First-principles data

compound; space group; method; result
yttrium tantalum carbide YTaC2; R-3m; DFT (PBEsol); "orientation-averaged ρλ product 26.92 10⁻¹⁶ Ω m²; (ρλ)_ab 30.02 10⁻¹⁶ Ω m²; bulk resistivity × MFP, c direction 22.31 10⁻¹⁶ Ω m²; VRH Poisson's ratio 0.210; polycrystalline P-wave velocity 6.811 km s⁻¹; transverse elastic wave velocity in the polycrystal 4.127 km s⁻¹"
Ti-Ru compound Ti2Ru; P-3m1; r2SCAN meta-GGA; "orientation-averaged ρλ product 13.03 10⁻¹⁶ Ω m²; (ρλ)_ab 12.68 10⁻¹⁶ Ω m²; bulk resistivity × MFP, c direction 13.82 10⁻¹⁶ Ω m²"
Ru-Pt-Ga compound RuPtGa2; P4/mmm; DFT (PBEsol); "orientation-averaged ρλ product 15.76 10⁻¹⁶ Ω m²; (ρλ)_ab 16.12 10⁻¹⁶ Ω m²; bulk resistivity × MFP, c direction 15.10 10⁻¹⁶ Ω m²; VRH Poisson's ratio 0.350; polycrystalline P-wave velocity 4.881 km s⁻¹; transverse elastic wave velocity in the polycrystal 2.343 km s⁻¹"
Sc-Pt-Pd-Zn compound ScPtPdZn; I-4m2; DFT (PBEsol); "orientation-averaged ρλ product 13.47 10⁻¹⁶ Ω m²; (ρλ)_ab 31.12 10⁻¹⁶ Ω m²; bulk resistivity × MFP, c direction 6.311 10⁻¹⁶ Ω m²; VRH Poisson's ratio 0.339; polycrystalline P-wave velocity 4.613 km s⁻¹; transverse elastic wave velocity in the polycrystal 2.279 km s⁻¹"